Calculations on monoclinic Sr7CdGa16Te16Se16 (P2) with HSEsol yield a density of 5.22 g cm⁻³ and a signed distance to the hull of all other phases (positive above) of 40 meV per atom.

Calculations on a-Fe-Co-Ta-B (27 at.% Co, 7 at.% Ta and 6 at.% B, balance Fe) with r2SCAN (remark: a learned potential made the glass) yield a density of 8.86 g cm⁻³.

With r2SCAN+rVV10, we obtain for orthorhombic CsCuZrS3 (Cmcm) a density of 4.51 g cm⁻³, a signed distance to the hull of all other phases (positive above) of -114 meV per atom and a cohesive energy of 4.88 eV/atom.

With r2SCAN+rVV10, we obtain for triclinic Ag8Hg3Sn4TaSe16 (P1) a density of 6.49 g cm⁻³, a signed distance to the hull of all other phases (positive above) of 90 meV per atom and a cohesive energy of 3.16 eV/atom.

Calculations on orthorhombic NaHf3N4 (Cmmm) with r2SCAN yield a density of 10.87 g cm⁻³, a signed distance to the hull of all other phases (positive above) of 37 meV per atom, a cohesive energy of 6.61 eV/atom and a density of states at the Fermi level of 0.13 per eV per atom.

With r2SCAN, we obtain for triclinic Cu4Ge2S2Te3Se (P1) a density of 5.581 g cm⁻³, an average nearest-neighbor distance of 2.368 Å, a cell length a of 6.895 Å, a b-axis length of 6.897 Å, a cell length c of 6.956 Å and an average distance between Se and its 4 nearest neighbours of 2.414 Å.

With r2SCAN, we obtain for orthorhombic Na3O(OH) (Pnma) a density of 2.22 g cm⁻³, a signed distance to the hull of all other phases (positive above) of 41 meV per atom and a cohesive energy of 3.23 eV/atom.

Calculations on hexagonal Pt2PbGe2 (P63/mmc) with r2SCAN yield a density of 12.45 g cm⁻³, an average nearest-neighbor distance of 2.599 Å, a cell length a of 4.232 Å, a cell length c of 12.78 Å and a ⟨dNN⟩ (Ge site, 4-fold coordination) of 2.562 Å.